Simulation summary

C$_9$H$_8$N$_2$S$_5$ in #2 by r2SCAN+rVV10 => nearest neighbours (C–H) 1.09 Å, nearest neighbours (C–N) 1.16 Å, nearest neighbours (C–C) 1.39 Å, nearest neighbours (C–S) 1.67 Å
LiPbTiF6 in Cc by r2SCAN+U => nearest neighbours (Ti–F) 1.93 Å, nearest neighbours (Li–F) 1.99 Å, nearest neighbours (Pb–F) 2.42 Å
Sr$_3$Ta$_2$MoO$_9$ in #164 by r2SCAN+U => nearest neighbours (Ta–O) 1.96 Å, nearest neighbours (Mo–O) 2.08 Å, nearest neighbours (Sr–O) 2.84 Å
Tb$_8$CoGa$_3$ in #186 by DFT (r2SCAN) => nearest neighbours (Tb–Co) 2.68 Å, nearest neighbours (Tb–Ga) 2.94 Å